Computed values

Formula & Symmetry & Case & Functional & Remark & Result \\
\hline
PdPtIn2 & P4/mmm & - & r2SCAN & - & electronic density of states N(E$_{F}$) with SO coupling 0.32 per eV per atom \\
film of cubic PbTe(110) on tetragonal CdSiAs$_{2}$(110) & - & - & r²SCAN+rVV10 & - & work per unit area to separate the interface into two free surfaces 0.513 J/m^2; shortest nearest-neighbour distance across the interface 2.59 angstrom; dipole-induced potential shift at the interface -0.373 eV \\
Ba2RuPtGa6 & R-3m & - & r2SCAN & - & EFG tensor eigenvalue V$_{zz}$ for Ba -8.13 ×10²¹ V/m²; EFG asymmetry parameter η at the Ba site 0.00; magnitude of the Ba quadrupole coupling constant 46.4 MHz; highest nuclear quadrupole resonance frequency of barium 23.2 MHz; EFG asymmetry parameter η at the Ru site 0.00 \\
orthorhombic CsZnO & Immm, #71 & - & r²SCAN+rVV10 & - & electron density-of-states effective mass 3.1 m_e; effective density of states in the conduction band at 300 K 1.4e+20 cm⁻³; energy offset of the second conduction band from the first 2.03 eV; hole effective mass 1.1 m_e; density-of-states mass m$_{d}$* for holes 3.6 m_e; N$_{v}$ at 300 K 1.7e+20 cm⁻³ \\
monoclinic LiAgGaF$_{5}$ & C2/c, #15 & - & r2SCAN & - & NN Li–F separation 1.85 angstrom; NN Ga–F separation 1.87 angstrom; NN Ag–F separation 2.44 angstrom \\
K3NaCu2F9 & P-3m1 & - & HSE06 & - & calculated direct gap E$_{g}$^dir 1.08 eV \\
Cr3FeRh4 & I4/mmm & - & r2SCAN & - & EFG tensor eigenvalue V$_{zz}$ for Fe -1.13 ×10²¹ V/m²; EFG asymmetry parameter η at the Fe site 0.00; EFG tensor eigenvalue V$_{zz}$ for Rh 2.51 ×10²¹ V/m²; EFG asymmetry parameter η at the Rh site 0.44 \\
monoclinic K$_{3}$Gd(BH$_{4}$)$_{6}$ & P2$_{1}$/c, #14 & - & r2SCAN & - & site-resolved magnetic moment (Gd) 6.87 μB \\
tetragonal Ca$_{2}$AlO$_{4}$ & I4/mmm, #139 & - & r²SCAN+D3(BJ) & - & mean atomic volume 11.3 Å3/atom \\
In2BP3 & I-4m2 & -2.4% biaxial strain in the (001) plane & PBEsol & without LO-TO splitting & ω$_{max}$(Γ) 620 cm^-1 \\
orthorhombic Sr$_{2}$OTe & Cmcm, #63 & - & r2SCAN & - & mean atomic volume 28.7 Å3/atom \\
trigonal Sc$_{2}$Pt$_{3}$Sn & P$\bar{3}$m1, #164 & - & r2SCAN & - & ε$_{2}$^inter(0.5 eV) 106; ε$_{2}$^inter(0.75 eV) 79; ε$_{2}$^inter(1 eV) 50; ε$_{2}$^inter(1.25 eV) 25; ε$_{2}$^inter(1.5 eV) 12; ε$_{2}$^inter(2 eV) 10 \\
cubic perovskite CsHgF3 & Pm-3m & -3.6% biaxial strain in the (111) plane & PBEsol & - & lowest zone-centre optic mode frequency (negative when imaginary) 42.19 cm^-1 \\
alpha-quartz-type GaAsO4 & P3121 & Si on As's site & HSE06 & further charges may be stable & acceptor level (−/0) above E$_{v}$ 1.76 eV; acceptor level (−/0) below E$_{c}$ 3.64 eV \\
rhombohedral La$_{3}$Pd$_{2}$Al$_{7}$ & R$\bar{3}$m, #166 & - & r2SCAN & - & unscreened plasma frequency 3.87 eV; RMS Fermi velocity 5.20 ×10⁵ m/s; interconnect figure of merit ρλ 17.8 ×10⁻¹⁶ Ω m²; lowest Drude plasma frequency 3.50 eV; max. plasma freq. 4.05 eV; ρ$_{0λ}$ along the best axis 15.9 ×10⁻¹⁶ Ω m² \\
cubic MnPo & F$\bar{4}$3m, #216 & - & HSE06+D3 & - & maximum atomic magnetic moment μ$_{max}$ 4.50 μB; magnetisation μ$_{0M}$ 0.00 T; min(E$_{non}$-FM) − E$_{FM}$ -55 meV per magnetic atom \\
tetragonal Ag$_{2}$CdSiTe$_{4}$ & I$\bar{4}$2m, #121 & 300 K & r²SCAN+rVV10 & - & median MFP of heat-carrying phonons 17 nm; median v$_{g}$ (heat carriers) 1.4 km/s; median τ of heat-carrying phonons 9.6 ps \\
Ti3Al & I4/mmm & Pb substituting for Al, 1 in 9 & PBEsol & - & N(E) within ~0.4 eV of E$_{F}$ 1.095 states/eV per atom \\
tetragonal Ca$_{4}$As$_{2}$O(001)/cubic Mg$_{3}$NF$_{3}$(100) interface & - & - & r²SCAN+rVV10 with HSE06 band edges & - & barrier height for holes going from Ca$_{4}$As$_{2}$O to Mg$_{3}$NF$_{3}$ 2.29 eV; barrier height for electrons going from Mg$_{3}$NF$_{3}$ to Ca$_{4}$As$_{2}$O -1.33 eV \\
triclinic PbCuAsO$_{4}$ & P$\bar{1}$, #2 & - & a fit to the RPA's screening (on r²SCAN's bands) & - & inverse screening length 1.29 Å⁻¹ \\
orthorhombic Mn$_{5}$In & Cmmm, #65 & - & PBEsol & - & v$_{L}$ (polycrystal) 6.000 km/s; v$_{t}$ (polycrystal) 3.321 km/s; Debye characteristic temperature from elastic data 477.1 K \\
rhombohedral Na$_{4}$Dy$_{3}$ScTe$_{8}$ & R$\bar{3}$m, #166 & - & r²SCAN+rVV10 & - & electron effective mass m* 0.62 m_e \\
monoclinic K$_{4}$B$_{10}$O$_{15}$(OH)$_{4}$ & C2/c, #15 & Si$_\text{B}$ defect, Wyckoff position 8f (0.04, 0.34, 0.83), at the chemical potential limit most favorable to the defect & r²SCAN with HSE06 band edges & further charges may be stable & formation energy at the VBM for charge state +1 -1.87 eV \\
orthorhombic SrCo$_{2}$GeN & Cmcm, #63 & - & HSE06 & doubtful: it includes the strain energy of another functional's geometry & ΔE$_{f}$ -0.07 eV atom⁻¹ \\
cubic perovskite BaSnO$_{3}$ & - & N$_\text{O}$ defect & r²SCAN with HSE06 band edges & - & donor level (0/+) above E$_{v}$ 1.33 eV; donor level (0/+) below E$_{c}$ 1.18 eV; acceptor level (−/0) above E$_{v}$ 2.30 eV; acceptor level (−/0) below E$_{c}$ 0.21 eV \\
rhombohedral V$_{2}$GaC & R3m, #160 & - & PBEsol & - & bulk modulus 191 GPa \\
Y2Ni3ZnGe4 & P-4m2 & - & r2SCAN & - & calculated band gap E$_{g}$ 0.00 eV \\
ErCrO3 & Pnma & - & r²SCAN+U & - & ΔE$_{f}$ -3.27 eV atom⁻¹ \\
VRhPd & Cmcm & - & r2SCAN & - & EFG tensor eigenvalue V$_{zz}$ for Pd 6.55 ×10²¹ V/m²; EFG asymmetry parameter η at the Pd site 0.39; magnitude of the Pd quadrupole coupling constant 105 MHz; highest nuclear quadrupole resonance frequency of palladium 30.5 MHz \\
monoclinic NiGeP$_{3}$ & Cc, #9 & - & r2SCAN & - & bulk modulus 112 GPa \\
monoclinic Zr$_{2}$NiP & P2$_{1}$/m, #11 & - & r2SCAN & - & ε$_{2}$^inter(0.5 eV) 66; ε$_{2}$^inter(0.75 eV) 45; ε$_{2}$^inter(1 eV) 28; ε$_{2}$^inter(1.25 eV) 20; ε$_{2}$^inter(1.5 eV) 18; ε$_{2}$^inter(2 eV) 15 \\
NiCuP & P4/nmm & - & r2SCAN & - & single-crystal elastic constant C11 218 GPa; single-crystal elastic constant C12 101 GPa; single-crystal elastic constant C13 125 GPa; single-crystal elastic constant C33 301 GPa; single-crystal elastic constant C44 21.0 GPa; single-crystal elastic constant C66 26.9 GPa \\